Computed values

HSE06 hybrid DFT gives B on Ga's site next to Mn on Ga's site in wurtzite GaN (space group P63mc) a pair binding energy (positive = bound) for E_F at the VBM of 0.37 eV, a pair binding energy (positive = bound) for E_F at midgap of 0.21 eV, a pair binding energy (positive = bound) for E_F at the CBM of 0.16 eV and a pair binding energy (positive = bound) for neutral pair from neutral constituents of 0.21 eV.
HSE06 hybrid DFT gives a substitutional germanium impurity at the aluminum site paired with a substitutional zirconium impurity at the aluminum site in α-Al2O3 (space group R-3c) a pair binding energy (positive = bound) for E_F at the VBM of -0.36 eV, a pair binding energy (positive = bound) for E_F at midgap of -0.36 eV and a pair binding energy (positive = bound) for neutral pair from neutral constituents of 2.37 eV.
r2SCAN meta-GGA predicts that a substitutional aluminum impurity at the magnesium site paired with a substitutional nitrogen impurity at the oxygen site in rock-salt MgO has a pair binding energy (positive = bound) for Al(Mg)^+ + N(O)^+ -> (Al(Mg)–N(O))^2+ of -0.29 eV, a pair binding energy (positive = bound) for Al(Mg)^+ + N(O)^0 -> (Al(Mg)–N(O))^+ of 0.22 eV and a pair binding energy (positive = bound) for Al(Mg)^+ + N(O)^- -> (Al(Mg)–N(O))^0 of 0.90 eV.
r2SCAN meta-GGA gives a substitutional sulfur impurity at the nitrogen site paired with a substitutional silicon impurity at the boron site in BN (space group F-43m) a pair binding energy (positive = bound) for S(N)^+ + Si(B)^+ -> (S(N)–Si(B))^2+ of -2.11 eV, a pair binding energy (positive = bound) for S(N)^+ + Si(B)^0 -> (S(N)–Si(B))^+ of -0.57 eV and a pair binding energy (positive = bound) for S(N)^+ + Si(B)^- -> (S(N)–Si(B))^0 of 0.39 eV.
r2SCAN meta-GGA predicts that a substitutional magnesium impurity at the hafnium site paired with the fluorine interstitial in monoclinic HfO2 (remark: Mg_Hf–F_i can rearrange into a lower defect; F_i can rearrange into a lower defect) has a pair binding energy (positive = bound) for Mg(Hf)^2- + F(i)^- -> (Mg(Hf)–F(i))^3- of -0.04 eV.
HSE06 hybrid DFT predicts that Ga on Si's site next to P on C's site in 4H-SiC (space group P63mc) has a pair binding energy (positive = bound) for E_F at the VBM of 0.32 eV, a pair binding energy (positive = bound) for E_F at midgap of 0.55 eV, a pair binding energy (positive = bound) for E_F at the CBM of 0.55 eV and a pair binding energy (positive = bound) for neutral pair from neutral constituents of 3.46 eV.
HSE06 hybrid DFT gives a substitutional carbon impurity at the silicon site paired with a substitutional zirconium impurity at the silicon site in α-quartz SiO2 (space group P3221) a pair binding energy (positive = bound) for C(Si)^+ + Zr(Si)^0 -> (C(Si)–Zr(Si))^+ of 1.02 eV, a pair binding energy (positive = bound) for C(Si)^0 + Zr(Si)^0 -> (C(Si)–Zr(Si))^0 of 0.66 eV and a pair binding energy (positive = bound) for C(Si)^0 + Zr(Si)^- -> (C(Si)–Zr(Si))^- of 1.73 eV.
PBE0 predicts that a lanthanum-site vacancy paired with an oxygen-site vacancy in hexagonal La2O3 (space group P-3m1) (remark: v_La–v_O(-5) may not be converged) has a pair binding energy (positive = bound) for V(La)^3- + V(O)^2- -> (V(La)–V(O))^5- of -0.61 eV.
r2SCAN meta-GGA predicts that a substitutional beryllium impurity at the aluminum site paired with a substitutional zinc impurity at the aluminum site in wurtzite AlN has a pair binding energy (positive = bound) for Be(Al)^0 + Zn(Al)^+ -> (Be(Al)–Zn(Al))^+ of 0.12 eV, a pair binding energy (positive = bound) for Be(Al)^0 + Zn(Al)^0 -> (Be(Al)–Zn(Al))^0 of 0.12 eV, a pair binding energy (positive = bound) for Be(Al)^0 + Zn(Al)^- -> (Be(Al)–Zn(Al))^- of 0.29 eV and a pair binding energy (positive = bound) for Be(Al)^- + Zn(Al)^- -> (Be(Al)–Zn(Al))^2- of -0.52 eV.
r2SCAN meta-GGA gives a substitutional arsenic impurity paired with a substitutional zinc impurity in diamond cubic Si (space group Fd-3m) a pair binding energy (positive = bound) for As(Si)^+ + Zn(Si)^- -> (As(Si)–Zn(Si))^0 of 1.00 eV and a pair binding energy (positive = bound) for As(Si)^+ + Zn(Si)^2- -> (As(Si)–Zn(Si))^- of 1.28 eV.
HSE06 hybrid DFT gives C on O's site next to C on O's site in monoclinic ZrO2 (space group P21/c) (remark: C_O–C_O(+6) may not be converged; a level of C_O–C_O may be missing) a pair binding energy (positive = bound) for C(O)^3+ + C(O)^3+ -> (C(O)–C(O))^6+ of 2.26 eV.
PBE0 gives W on Hf's site next to Y on Hf's site in HfZrO4 (space group Pc) (an ordered alloy) a pair binding energy (positive = bound) for W(Hf)^2+ + Y(Hf)^- -> (W(Hf)–Y(Hf))^+ of 0.44 eV, a pair binding energy (positive = bound) for W(Hf)^+ + Y(Hf)^- -> (W(Hf)–Y(Hf))^0 of 0.25 eV, a pair binding energy (positive = bound) for W(Hf)^0 + Y(Hf)^- -> (W(Hf)–Y(Hf))^- of 0.01 eV and a pair binding energy (positive = bound) for W(Hf)^- + Y(Hf)^- -> (W(Hf)–Y(Hf))^2- of -0.09 eV.
r2SCAN meta-GGA gives a substitutional magnesium impurity at the zinc site paired with an indium-site vacancy in ZnGaInO4 (space group P2/m) (ordered alloy phase) (remark: the host may rearrange around Mg_Zn–v_In(0); Mg_Zn–v_In can rearrange into a lower defect; the host may rearrange around v_In(0)) a pair binding energy (positive = bound) for Mg(Zn)^0 + V(In)^0 -> (Mg(Zn)–V(In))^0 of -0.25 eV.
PBE0 gives a substitutional aluminum impurity at the germanium site paired with a substitutional gallium impurity at the germanium site in rutile GeO2 (space group P42/mnm) a pair binding energy (positive = bound) for Al(Ge)^0 + Ga(Ge)^0 -> (Al(Ge)–Ga(Ge))^0 of 0.26 eV, a pair binding energy (positive = bound) for Al(Ge)^0 + Ga(Ge)^- -> (Al(Ge)–Ga(Ge))^- of 0.25 eV and a pair binding energy (positive = bound) for Al(Ge)^- + Ga(Ge)^- -> (Al(Ge)–Ga(Ge))^2- of -0.36 eV.